Calculated properties

compound  space group  case  functional  result
tetragonal Mg$_{3}$Pt$_{4}$Ga  I4/mmm, No. 139  (114) surface  the study of adsorption in HSE06 (starting from r2SCAN's structures)  E$_{ads}$(H) from HSE06 -0.60 eV; ΔE$_{ads}$(CO) at the HSE06 level -1.152 eV; ΔE$_{ads}$(H) − ΔE$_{ads}$(CO) (HSE06) 0.55 eV
monoclinic TiNb$_{6}$Mo$_{3}$  P2$_{1}$/m, No. 11  (10$\bar{2}$) surface  the study of adsorption in HSE06 (starting from r2SCAN's structures)  E$_{ads}$(H) from HSE06 -1.092 eV